Simulation summary

## Cs2K12Se7 (P-6)
r2SCAN+rVV10 results
unit cell volume: 740.0 Å³
number of formula units Z: 1

## Li3Zr12O8N8 (#166)
DFT-r2SCAN results
unit cell volume (hexagonal axes, Z = 3): 1106 Å³

## RbAuBr3 (#12)
DFT-PBE results
unit cell volume (20 atoms): 731.2 Å³

## Nb2Ru6B (#225)
DFT-PBEsol results
unit cell volume (Z = 4): 486.0 Å³

## Ag5PdAl9 (#146)
EAM (force field) results
unit cell volume (hexagonal axes): 857.0 Å³
number of formula units Z: 3

## NdN (Fm-3m)
DFT (LDA) results
unit cell volume (Z = 4): 130.6 Å³

## Hf2TiSe4Te2 (#156)
rVV10 results
unit cell volume: 239.5 Å³
number of formula units Z: 1

## Ca4SiGeO8 (#65)
SevenNet-l3i5 (machine-learned potential) results
unit cell volume: 321.9 Å³
number of formula units Z: 2
volume per atom: 11.50 Å³

## Pt2BPS2 (#4)
DFT-HSE06 results
unit cell volume (12 atoms): 172.9 Å³

## Fr2KSbH2F4 (#139)
r2SCAN+D4 results
unit cell volume (Z = 2): 430.8 Å³
volume per atom: 21.54 Å³

## C8H5ClN4 (#2)
rVV10 results
remark: doubtful: the cell isn't fully relaxed
unit cell volume (36 atoms): 395.7 Å³

## α-cristobalite SiO2 (P41212)
MACE-MPA-0 (machine-learned potential) results
unit cell volume: 186.1 Å³
number of atoms in the cell: 12
volume per atom: 15.51 Å³